Computed values

Within r2SCAN meta-GGA, KTiS₂ (R3̄m, no. 166) is found to have a L* of 51, an a* value of -1, a b* value of -8 and a CIE 1976 a,b chroma of 8. Within r2SCAN meta-GGA, Mo4SnGeC2 (P-6m2) is found to have a L* of 79, an a* value of 4, a b* value of 9 and a CIE 1976 a,b chroma of 9. Within r²SCAN+rVV10, Ba2IrAgN (P4/mmm) is found to have a L* of 73, an a* value of 0.00, a b* value of 2 and a CIE 1976 a,b chroma of 2. Y₃Sc₄Pd₄ (Immm, no. 71) was studied in r2SCAN meta-GGA, where its L* equals 76, its a* value equals -2, its b* value equals 11 and its CIE 1976 a,b chroma equals 11. Within r2SCAN meta-GGA, LaMgAgAu (F4̄3m, no. 216) is found to have a L* of 78, an a* value of 8, a b* value of 9 and a CIE 1976 a,b chroma of 12. LaPt₂In₂ (I4/mmm, no. 139) was studied in r2SCAN meta-GGA, where its L* equals 69, its a* value equals 11, its b* value equals -5 and its CIE 1976 a,b chroma equals 12. B2 YbIn was studied in r2SCAN meta-GGA, where its L* equals 80, its a* value equals -2, its b* value equals -8 and its CIE 1976 a,b chroma equals 8. Zr8NS2 (C2/m) was studied in r2SCAN meta-GGA, where its L* equals 79, its a* value equals -1, its b* value equals 2 and its CIE 1976 a,b chroma equals 3. Within r²SCAN+rVV10, Y₄ScTe₅ (I4/mmm, no. 139) is found to have a L* of 51, an a* value of 18, a b* value of -4 and a CIE 1976 a,b chroma of 18. Within r2SCAN meta-GGA, TiRhAu (Imm2, no. 44) is found to have a L* of 79, an a* value of -2, a b* value of -3 and a CIE 1976 a,b chroma of 3. Sc₆P₂OS₃ (C2/m, no. 12) was studied in r2SCAN meta-GGA, where its L* equals 52, its a* value equals 12, its b* value equals -5 and its CIE 1976 a,b chroma equals 14. Within r2SCAN meta-GGA, La₂Rh (Pnma, no. 62) is found to have a L* of 77, an a* value of 0.00, a b* value of 2 and a CIE 1976 a,b chroma of 2. Nb₃Ag₂ (I4/mmm, no. 139) was studied in r2SCAN meta-GGA, where its L* equals 81, its a* value equals 1, its b* value equals 0.00 and its CIE 1976 a,b chroma equals 1. Within r2SCAN meta-GGA, TmAg2In (Fm-3m) is found to have a L* of 82, an a* value of -3, a b* value of 7 and a CIE 1976 a,b chroma of 8. Within r2SCAN meta-GGA, Cu₂CoGa (F4̄3m, no. 216) is found to have a L* of 83, an a* value of 5, a b* value of 4 and a CIE 1976 a,b chroma of 6. SrCaPdAl (R3m, no. 160) was studied in r²SCAN+rVV10, where its L* equals 83, its a* value equals 4, its b* value equals 3 and its CIE 1976 a,b chroma equals 5. Within r²SCAN+rVV10, Rb₃Ag₂CaCl₉ (P3̄m1, no. 164) is found to have a L* of 32, an a* value of -10, a b* value of 35 and a CIE 1976 a,b chroma of 36. Within r2SCAN meta-GGA, MgIrSi2 (Cmcm) is found to have a L* of 70, an a* value of 2, a b* value of -7 and a CIE 1976 a,b chroma of 7. BaPdAuIn (R3m, no. 160) was studied in r2SCAN meta-GGA, where its L* equals 78, its a* value equals 6, its b* value equals 10 and its CIE 1976 a,b chroma equals 12. Within r2SCAN meta-GGA, Sr2MgPt4As3 (P-4m2) is found to have a L* of 75, an a* value of -5, a b* value of 10 and a CIE 1976 a,b chroma of 11. LaAgHg (P6̄m2, no. 187) was studied in r2SCAN meta-GGA, where its L* equals 83, its a* value equals 5, its b* value equals 13 and its CIE 1976 a,b chroma equals 14. Within r2SCAN meta-GGA, Y₂Ni₃ (Cmce, no. 64) is found to have a L* of 82, an a* value of -1, a b* value of 5 and a CIE 1976 a,b chroma of 5. Within r2SCAN meta-GGA, CaNiIrP₂ (I4̄m2, no. 119) is found to have a L* of 75, an a* value of -3, a b* value of 8 and a CIE 1976 a,b chroma of 8. Within r2SCAN meta-GGA, La₂Pd₄AuGe₃ (P4̄m2, no. 115) is found to have a L* of 75, an a* value of -1, a b* value of 5 and a CIE 1976 a,b chroma of 5.